First-principles data

We ran DFT (r2SCAN) on a CaCu5-type NdPt5(10-11) slab (outermost layer Pt, subsurface Pt and NdPt2 and, on the other side, outermost layer Pt, subsurface NdPt2) and found that its γ_avg is 1.87 J/m2 and its mean direction-averaged surface stress (tensile positive) is 1.8 N/m.
When a (001)-oriented surface of Ca-Pd-Al compound Ca2Pd2Al (C2/c, #15) (outermost layer half a layer of Al, subsurface Ca) is calculated with DFT (r2SCAN), the γ_avg is 1.13 J/m2 and the mean direction-averaged surface stress (tensile positive) is 1.1 N/m.